1. GaSiF5 (Immm, no. 71): r2SCAN (remark: has imaginary modes) most imaginary phonon frequency -83 cm-1, highest phonon frequency 918 cm-1, highest longitudinal phonon frequency at gamma 918 cm-1
2. CuSe (F-43m, no. 216): r2SCAN colour CIELAB (L*) 88, colour CIELAB (a*) 2, colour CIELAB (b*) 53, colour CIELAB (C*) 53
3. HfO2 (Pca21), Sr on Hf's site next to Zr on Hf's site: PBE0 (remark: the host may rearrange around Sr_Hf–Zr_Hf(+1)) transition level above valence band (+1/0) 1.07 eV
4. Rb2ZnI4 (P21/m, no. 11), holes: r²SCAN with spin–orbit coupling Seebeck coefficient at 600 K (doping 1e+18 per cm³) 644 μV/K, Seebeck coefficient at 600 K (doping 1e+19 per cm³) 446 μV/K, Seebeck coefficient at 600 K (doping 1e+20 per cm³) 255 μV/K, Seebeck coefficient at 600 K (doping 1e+21 per cm³) 97 μV/K